NaAgAl2S4 in I-4 by HSE06 (remark: doubtful: two programs disagree under PBEsol) => unit cell volume 353.7 Å³, number of formula units Z 2